Computed values

ZnAlSbS [R3m, rhombohedral] by mBEEF => hole mass (harmonic mean over directions) 0.253 m_e